Computed values

[PET-MAD-S 1.6 (machine-learned potential)] SiGe [Pmna, #53]: volume of the unit cell = 171.4 Å³, number of formula units Z = 4, volume per atom = 21.42 Å³
[r2SCAN+U+rVV10] Mn3WO6 [R-3]: conventional cell volume (hexagonal axes, Z = 6) = 711.6 Å³
[PBE] Si2GeO6 [C222, #21]: unit cell volume = 268.1 Å³, number of atoms in the cell = 18
[PBEsol] NiCo5Fe2 [P4/mmm, #123]: volume of the conventional unit cell = 84.47 Å³, number of atoms in the cell = 8
[PET-OMat-S+D3(BJ) (machine-learned potential)] Zn4S3Se [R3m, #160]: unit cell volume (hexagonal axes) = 485.6 Å³, number of atoms in the cell = 24, volume per atom = 20.23 Å³
[r2SCAN+rVV10] NaSbBr4 [Pnna]: volume of the conventional unit cell (Z = 4) = 757.9 Å³, volume per atom = 31.58 Å³
[PET-OMat-S (machine-learned potential)] RuWHf2N4 [Pmmm, #47]: cell volume V = 86.99 Å³, number of atoms in the cell = 8, volume per atom = 10.87 Å³
[r2SCAN+rVV10] Bi2InCdBa [R-3m, #166]: unit-cell volume (hexagonal axes) = 1072 Å³, number of atoms in the cell = 30
[HSE06] RbCl2 [I4/mmm, #139]: unit cell volume = 464.5 Å³, number of atoms in the cell = 12
[r²SCAN] Mo14WV [Cmmm, #65]: cell volume V = 496.0 Å³, number of formula units Z = 2
[SevenNet-0 (machine-learned potential)] MoPbBa2O6 [C2/m, #12]: cell volume = 332.9 Å³, number of formula units Z = 2
[r²SCAN] CsSmZnTe3 [Cmcm]: cell volume (Z = 4) = 909.1 Å³
[r²SCAN] RuSc2Mg [P4/mmm, #123]: unit cell volume = 80.87 Å³, number of formula units Z = 1
[r2SCAN+U] AgCuCr2O4 [P-6m2]: cell volume (Z = 1) = 91.44 Å³
[r²SCAN] Hf6InGaN [F-43m]: cell volume (Z = 4) = 676.7 Å³, volume per atom = 18.80 Å³
[BEEF-vdW] Ir6WTa [P-6m2, #187]: unit cell volume = 120.1 Å³, number of formula units Z = 1
[HISS] Zr4CN3 [Pmmm, #47]: conventional cell volume (Z = 1) = 96.58 Å³
[LDA] fluorite titanium dioxide [Fm-3m, #225]: conventional cell volume (Z = 4) = 106.7 Å³
[vdW-DF-cx] LiAsBr4 [C2/m]: unit cell volume = 320.7 Å³, number of formula units Z = 2
[r2SCAN+U] Fe8O9 [P-1]: cell volume V (Z = 2) = 358.4 Å³, volume per atom = 10.54 Å³
[r²SCAN] Al5P2Sb3 [I-4m2]: unit cell volume (20 atoms) = 511.6 Å³
[PBE] manganese uranate (MnUO4) [Imma, #74]: conventional cell volume (Z = 4) = 312.5 Å³
[HSE06] W2VNbZr2 [C2/m, #12]: cell volume V (12 atoms) = 218.4 Å³
[r²SCAN] titanium diphosphide (TiP2) [Pnma, #62]: unit cell volume (12 atoms) = 170.6 Å³